Calculated properties

Calculations on Nb4Mo [I4/m] with DFT (PBEsol) yield a unit cell volume (10 atoms) of 170.1 Å³ and a volume per atom of 17.01 Å³. Calculations on Co4Ni2Pt3 [C2/m] with SOGGA11 yield a unit cell volume (18 atoms) of 235.6 Å³ and a volume per atom of 13.09 Å³. Calculations on Cd5Cu [Cmmm] with SevenNet-0 (machine-learned potential) yield a cell volume (Z = 2) of 241.4 Å³ and a volume per atom of 20.12 Å³. With r2SCAN meta-GGA, we obtain for MAX-phase Ta2GaC a unit-cell volume (8 atoms) of 113.3 Å³ and a volume per atom of 14.16 Å³.